cubic thallium chloride (TlCl) in Fm$\bar{3}$m, #225 by PBEsol+SOC → volume of the conventional unit cell 252.0 Å³, number of atoms in the cell 8